r2SCAN+D3(BJ) run on Se4TeTi (space group C2/m) finished: lowest ω_opt(Γ) (< 0 if imaginary) = 45.83 cm⁻¹
PET-MAD-S 1.6 (machine-learned potential) run on KYF4 (potassium yttrium tetrafluoride) (space group P4/mmm) finished: lowest ω_opt(Γ) (< 0 if imaginary) = 134.1 cm⁻¹, direction-averaged lattice contribution to the thermal conductivity at 300 K = 5.255 W/mK, lattice thermal conductivity perpendicular to the c axis at 300 K = 6.417 W/mK, lattice thermal conductivity parallel to c (300 K) = 2.930 W/mK, Tr(κL)/3 at 300 K with zero isotopic mass variance = 5.261 W/mK